crystal & symmetry & system & method & remark & result \\
\hline
BiAl2O5 & P21 & - & r2SCAN+rVV10 & - & density 5.39 g/cm³; energy above competing phases 174 meV/atom; cohesive energy 5.41 eV/atom \\
Zr7Sn2N6 & P-3m1, no. 164 & - & r2SCAN & - & density 7.45 g/cm³; cohesive energy 6.59 eV/atom; states at Fermi level 0.333 per eV per atom \\
CuAu-I ordered InGaAs2 & - & - & r2SCAN+SOC & The undoped crystal's own electrons and holes change the coefficient by 10 μV/K or more up to 10¹⁸ per cm³ at 600 K and up to 10¹⁹ at 900 K, and the second set's often at heavier doping and lower temperature too. Those values, of which some even have their sign reversed, hang on the gap, and on giving electrons and holes the same relaxation time. r2SCAN usually makes a gap too narrow. HSE06 gives these bands a gap of 0.59 eV & undoped Seebeck coefficient with scattering by density of states (300 K) -450 μV/K; undoped Seebeck coefficient with scattering by density of states (600 K) -206 μV/K; undoped Seebeck coefficient with scattering by density of states (900 K) -133 μV/K \\
BaNi3 & R-3m & - & r2SCAN & - & volume 19.2 Å³ per atom \\
Ba5Au2O8 & I4/mmm & - & r2SCAN & - & electron Frohlich coupling 2.59; electron polaron binding 99 meV; electron polaron mass 1.0 m_e; hole Frohlich coupling 4.54; hole polaron binding 180 meV; hole polaron mass 6.5 m_e \\
IrOCl3 & P42/mnm & - & r2SCAN+rVV10 & - & sizes of spin moments (with spin-orbit coupling, Ir) 0.04 μB \\
Mg2SnNb2O8 & C2/c, no. 15 & - & r2SCAN+SOC & - & valence spin splitting 0.00 meV; valence spin splitting coefficient α 0.00 eV Å; conduction spin splitting 0.00 meV; conduction spin splitting coefficient α 0.00 eV Å \\
CoNi & C2/m & (001) surface, 15.1 Å film & vdW-DF-cx & - & calculated band gap 0.00 eV \\
AgCuCdSiS4 & I-4, no. 82 & (001) face & r2SCAN & may be polar & surface energy 1.15 J/m² \\
SrMgZn2Ga2 & P-3m1 & - & r2SCAN & - & unscreened plasma energy of free electrons 4.96 eV; least unscreened plasma energy over polarisations 4.60 eV; lowest plasmon 12.32 eV; sunlight absorbed by an opaque piece 40 %; daylight through a 10 nm film 15 %; width of hyperbolic range 0.00 eV \\
HgBeTe2 & Pmc2_1, no. 26 & - & r2SCAN+rVV10 & without LO-TO splitting & highest zone-center phonon 469 cm⁻¹ \\
SrSb2O4 & C2/m, no. 12 & 300 K & r2SCAN+rVV10 & - & cubic forces at classical thermal displacements percent of harmonic 16; four phonon percent of heat carrying phonons scattering 7; tunnelling percent of conductivity 8 \\
C12H16FeN2O8 & C2/m, no. 12 & - & r2SCAN+rVV10 & - & calculated least direct gap 0.94 eV \\
Pb2GeSi & P3m1, no. 156 & - & HSE06 & - & calculated band gap 0.00 eV \\
NiAuO2 & P6_3/mmc, no. 194 & - & r2SCAN+U & - & electrons per atom (filled shells, Ni 3d) 8.1; band centre from the Fermi level (filled shells, Ni 3d) -3.30 eV; electrons per atom (filled shells, Au 5d) 9.3; band centre from the Fermi level (filled shells, Au 5d) -3.89 eV; electrons per atom (filled shells, O 2p) 5.0; band centre from the Fermi level (filled shells, O 2p) -4.13 eV \\
Na2HPO4·H2O & P-1, no. 2 & negative charge carriers (e⁻) & HSE06+SOC & - & highest power factor over relaxation time (300 K) 3.0 ×10¹⁰ W/(m K² s); highest power factor over relaxation time (600 K) 8.3 ×10¹⁰ W/(m K² s); highest power factor over relaxation time (900 K) 15 ×10¹⁰ W/(m K² s) \\